PbAlBrCl$_{4}$ in C2/m, no. 12 by r2SCAN+rVV10 → Pb 6s PDOS per atom integrated over occupied states 2.0, Pb 6s-band center vs. VBM (occupied states) -5.96 eV, Pb 6p PDOS per atom integrated over occupied states 1.3, Al 3p PDOS per atom integrated over occupied states 1.4, Br 4p PDOS per atom integrated over occupied states 5.4, Br 4p-band center vs. VBM (occupied states) -0.78 eV
K2LiTiBr6 in P2_1/c by r2SCAN+U+rVV10 → K 3p PDOS per atom integrated over occupied states 6.0, K 3p-band center vs. VBM (occupied states) -12.71 eV, Ti 3d PDOS per atom integrated over occupied states 2.4, Ti 3d-band center vs. VBM (occupied states) -2.13 eV, Br 4p PDOS per atom integrated over occupied states 5.6, Br 4p-band center vs. VBM (occupied states) -2.28 eV
Sr$_{2}$Ir$_{4}$ZnGa$_{3}$ in P$\bar{4}$m2, no. 115 by r2SCAN → Ga 4p PDOS per atom integrated over occupied states 2.3, occupied Ga 4p band centre relative to E$_{F}$ -3.12 eV
LaMg$_{3}$Ga$_{2}$ in Immm, no. 71 by r2SCAN → Ga 4p PDOS per atom integrated over occupied states 3.2, occupied Ga 4p band centre relative to E$_{F}$ -2.07 eV
Li$_{2}$La$_{3}$In$_{4}$ in C2/m, no. 12 by r2SCAN → La 5d PDOS per atom integrated over occupied states 2.2, occupied La 5d band centre relative to E$_{F}$ -1.66 eV, La 4f PDOS per atom integrated over occupied states 0.1, occupied La 4f band centre relative to E$_{F}$ -1.06 eV, In 5s PDOS per atom integrated over occupied states 1.2, occupied In 5s band centre relative to E$_{F}$ -5.47 eV
Ag$_{5}$Sb in P$\bar{6}$2m, no. 189 by r2SCAN → Ag 4d PDOS per atom integrated over occupied states 9.9, occupied Ag 4d band centre relative to E$_{F}$ -4.80 eV, Sb 5s PDOS per atom integrated over occupied states 1.8, occupied Sb 5s band centre relative to E$_{F}$ -9.46 eV, Sb 5p PDOS per atom integrated over occupied states 3.9, occupied Sb 5p band centre relative to E$_{F}$ -3.53 eV
YMg14Ga in P-6m2 by r2SCAN → Y 4d PDOS per atom integrated over occupied states 3.1, occupied Y 4d band centre relative to E$_{F}$ -1.12 eV, Ga 4s PDOS per atom integrated over occupied states 1.8, occupied Ga 4s band centre relative to E$_{F}$ -5.99 eV, Ga 4p PDOS per atom integrated over occupied states 3.5, occupied Ga 4p band centre relative to E$_{F}$ -2.50 eV
Y$_{3}$Ga$_{4}$Ge$_{2}$ in P$\bar{6}$2m, no. 189 by r2SCAN → Y 4d PDOS per atom integrated over occupied states 2.2, occupied Y 4d band centre relative to E$_{F}$ -2.63 eV, Ga 4s PDOS per atom integrated over occupied states 1.1, occupied Ga 4s band centre relative to E$_{F}$ -6.64 eV, Ga 4p PDOS per atom integrated over occupied states 2.0, occupied Ga 4p band centre relative to E$_{F}$ -3.74 eV
Zr$_{5}$O$_{2}$N$_{5}$ in Cm, no. 8 by r2SCAN → Zr 4d PDOS per atom integrated over occupied states 2.0, occupied Zr 4d band centre relative to E$_{F}$ -4.73 eV, O 2p PDOS per atom integrated over occupied states 4.9, occupied O 2p band centre relative to E$_{F}$ -5.82 eV, N 2p PDOS per atom integrated over occupied states 4.1, occupied N 2p band centre relative to E$_{F}$ -4.08 eV
SrZn$_{2}$InAl in I4mm, no. 107 by r2SCAN → Zn 3d PDOS per atom integrated over occupied states 10, occupied Zn 3d band centre relative to E$_{F}$ -7.44 eV, In 5s PDOS per atom integrated over occupied states 1.5, occupied In 5s band centre relative to E$_{F}$ -5.69 eV, In 5p PDOS per atom integrated over occupied states 3.1, occupied In 5p band centre relative to E$_{F}$ -2.21 eV
C11H12F2O4 in C2 by r2SCAN+rVV10 → C 2p PDOS per atom integrated over occupied states 2.6, C 2p-band center vs. VBM (occupied states) -5.21 eV, H 1s PDOS per atom integrated over occupied states 0.6, H 1s-band center vs. VBM (occupied states) -5.82 eV, O 2p PDOS per atom integrated over occupied states 4.7, O 2p-band center vs. VBM (occupied states) -3.90 eV
Sc$_{4}$Ru$_{3}$Si in P4/mmm, no. 123 by r2SCAN → Sc 3d PDOS per atom integrated over occupied states 1.8, occupied Sc 3d band centre relative to E$_{F}$ -1.92 eV, Ru 4d PDOS per atom integrated over occupied states 7.5, occupied Ru 4d band centre relative to E$_{F}$ -1.79 eV, Si 3p PDOS per atom integrated over occupied states 3.1, occupied Si 3p band centre relative to E$_{F}$ -2.89 eV
La$_{6}$FeBi$_{2}$ in P$\bar{6}$2m, no. 189 by r2SCAN+rVV10 → Bi 6s PDOS per atom integrated over occupied states 1.6, occupied Bi 6s band centre relative to E$_{F}$ -11.03 eV, Bi 6p PDOS per atom integrated over occupied states 3.6, occupied Bi 6p band centre relative to E$_{F}$ -2.69 eV
Cs$_{2}$LiNd(BO$_{3}$)$_{2}$ in Pbcm, no. 57 by r2SCAN → O 2p PDOS per atom integrated over occupied states 5.0, O 2p-band center vs. VBM (occupied states) -2.03 eV
MgAg$_{2}$In in Fm$\bar{3}$m, no. 225 by r2SCAN → Ag 4d PDOS per atom integrated over occupied states 9.8, occupied Ag 4d band centre relative to E$_{F}$ -5.61 eV, In 5s PDOS per atom integrated over occupied states 1.4, occupied In 5s band centre relative to E$_{F}$ -6.29 eV, In 5p PDOS per atom integrated over occupied states 3.2, occupied In 5p band centre relative to E$_{F}$ -3.13 eV
LaYGaSn in Amm2 by r2SCAN → Ga 4s PDOS per atom integrated over occupied states 1.2, occupied Ga 4s band centre relative to E$_{F}$ -5.93 eV, Ga 4p PDOS per atom integrated over occupied states 2.2, occupied Ga 4p band centre relative to E$_{F}$ -1.79 eV, Sn 5s PDOS per atom integrated over occupied states 1.3, occupied Sn 5s band centre relative to E$_{F}$ -7.45 eV
Tl3Sc2UTe6 in C2/m by r2SCAN+rVV10 → Tl 6s PDOS per atom integrated over occupied states 1.9, Tl 6s-band center vs. VBM (occupied states) -5.51 eV, Tl 6p PDOS per atom integrated over occupied states 1.1, Sc 3d PDOS per atom integrated over occupied states 1.7, Sc 3d-band center vs. VBM (occupied states) -2.63 eV, U 6d PDOS per atom integrated over occupied states 2.1
Ti3Te2Se2 in C2/m by r2SCAN → Ti 3d PDOS per atom integrated over occupied states 2.9, occupied Ti 3d band centre relative to E$_{F}$ -2.30 eV, Te 5s PDOS per atom integrated over occupied states 1.8, occupied Te 5s band centre relative to E$_{F}$ -11.97 eV, Te 5p PDOS per atom integrated over occupied states 4.5, occupied Te 5p band centre relative to E$_{F}$ -3.59 eV
Li$_{2}$HgCdI$_{6}$ in R3, no. 146 by r2SCAN+rVV10 → Hg 5d PDOS per atom integrated over occupied states 10, Hg 5d-band center vs. VBM (occupied states) -6.39 eV, Cd 4d PDOS per atom integrated over occupied states 10, Cd 4d-band center vs. VBM (occupied states) -7.79 eV, I 5p PDOS per atom integrated over occupied states 5.6, I 5p-band center vs. VBM (occupied states) -1.48 eV
YScAg$_{2}$Sn$_{2}$ in P3m1, no. 156 by r2SCAN → Y 4d PDOS per atom integrated over occupied states 2.2, occupied Y 4d band centre relative to E$_{F}$ -2.55 eV, Sc 3d PDOS per atom integrated over occupied states 1.8, occupied Sc 3d band centre relative to E$_{F}$ -2.02 eV, Ag 4d PDOS per atom integrated over occupied states 9.7, occupied Ag 4d band centre relative to E$_{F}$ -5.67 eV
NbFe$_{4}$Al in F$\bar{4}$3m, no. 216 by r2SCAN → Nb 4d PDOS per atom integrated over occupied states 4.4, occupied Nb 4d band centre relative to E$_{F}$ -2.72 eV, Fe 3d PDOS per atom integrated over occupied states 6.8, occupied Fe 3d band centre relative to E$_{F}$ -2.58 eV, Al 3p PDOS per atom integrated over occupied states 2.6, occupied Al 3p band centre relative to E$_{F}$ -3.62 eV
C$_{5}$H$_{7}$N$_{3}$O$_{2}$ in P$\bar{1}$, no. 2 by r2SCAN+rVV10 → C 2p PDOS per atom integrated over occupied states 2.7, C 2p-band center vs. VBM (occupied states) -4.72 eV, H 1s PDOS per atom integrated over occupied states 0.7, H 1s-band center vs. VBM (occupied states) -4.78 eV, O 2p PDOS per atom integrated over occupied states 4.4, O 2p-band center vs. VBM (occupied states) -3.18 eV
FeAsP in Pmn2$_{1}$, no. 31 by r2SCAN → Fe 3d PDOS per atom integrated over occupied states 7.0, Fe 3d-band center vs. VBM (occupied states) -1.50 eV, As 4s PDOS per atom integrated over occupied states 1.7, As 4s-band center vs. VBM (occupied states) -10.83 eV, As 4p PDOS per atom integrated over occupied states 3.4, As 4p-band center vs. VBM (occupied states) -3.62 eV
Rb$_{3}$ScPu$_{2}$Te$_{6}$ in C2/m, no. 12 by r2SCAN+rVV10 → Rb 4p PDOS per atom integrated over occupied states 6.0, Rb 4p-band center vs. VBM (occupied states) -11.55 eV, Sc 3d PDOS per atom integrated over occupied states 1.6, Sc 3d-band center vs. VBM (occupied states) -2.09 eV, Pu 6d PDOS per atom integrated over occupied states 2.1, Pu 5f PDOS per atom integrated over occupied states 5.3
BaCu$_{2}$Sn$_{2}$ in C2/m, no. 12 by r2SCAN → Ba 5p PDOS per atom integrated over occupied states 6.0, occupied Ba 5p band centre relative to E$_{F}$ -13.81 eV, Cu 3d PDOS per atom integrated over occupied states 9.8, occupied Cu 3d band centre relative to E$_{F}$ -3.15 eV, Sn 5s PDOS per atom integrated over occupied states 1.6, occupied Sn 5s band centre relative to E$_{F}$ -7.19 eV
CsAg$_{2}$PS$_{4}$ in I222, no. 23 by r2SCAN+rVV10 → Cs 5p PDOS per atom integrated over occupied states 6.0, Cs 5p-band center vs. VBM (occupied states) -8.05 eV, Ag 4d PDOS per atom integrated over occupied states 9.8, Ag 4d-band center vs. VBM (occupied states) -3.75 eV, P 3p PDOS per atom integrated over occupied states 2.8, S 3p PDOS per atom integrated over occupied states 4.7
HfN in P6$_{3}$/mmc, no. 194 by r2SCAN → Hf 5d PDOS per atom integrated over occupied states 2.4, occupied Hf 5d band centre relative to E$_{F}$ -4.56 eV, N 2p PDOS per atom integrated over occupied states 4.1, occupied N 2p band centre relative to E$_{F}$ -5.70 eV
CrMnFe$_{2}$N in P4/mmm, no. 123 by r2SCAN → Cr 3d PDOS per atom integrated over occupied states 4.9, occupied Cr 3d band centre relative to E$_{F}$ -2.48 eV, Mn 3d PDOS per atom integrated over occupied states 5.7, occupied Mn 3d band centre relative to E$_{F}$ -2.64 eV, Fe 3d PDOS per atom integrated over occupied states 6.7, occupied Fe 3d band centre relative to E$_{F}$ -2.57 eV
Ag$_{2}$Cu$_{2}$F$_{5}$ in Imma, no. 74 by r2SCAN+U → Ag 4d PDOS per atom integrated over occupied states 9.9, Ag 4d-band center vs. VBM (occupied states) -2.05 eV, Cu 3d PDOS per atom integrated over occupied states 9.4, Cu 3d-band center vs. VBM (occupied states) -3.30 eV, F 2p PDOS per atom integrated over occupied states 5.7, F 2p-band center vs. VBM (occupied states) -5.06 eV
C$_{9}$H$_{13}$N$_{3}$OSSn in P2$_{1}$, no. 4 by r2SCAN+rVV10 → Sn 5p PDOS per atom integrated over occupied states 1.4, Sn 5p-band center vs. VBM (occupied states) -2.88 eV, C 2p PDOS per atom integrated over occupied states 2.9, C 2p-band center vs. VBM (occupied states) -4.48 eV, O 2p PDOS per atom integrated over occupied states 4.5, O 2p-band center vs. VBM (occupied states) -4.03 eV
CeAuAl in Pnma by r2SCAN → Al 3p PDOS per atom integrated over occupied states 2.3, occupied Al 3p band centre relative to E$_{F}$ -2.33 eV
C$_{6}$H$_{14}$ClNO$_{3}$Zn in P$\bar{1}$, no. 2 by r2SCAN+rVV10 → N 2p PDOS per atom integrated over occupied states 3.5, N 2p-band center vs. VBM (occupied states) -4.42 eV, H 1s PDOS per atom integrated over occupied states 0.7, H 1s-band center vs. VBM (occupied states) -5.22 eV, Zn 3d PDOS per atom integrated over occupied states 10, Zn 3d-band center vs. VBM (occupied states) -4.54 eV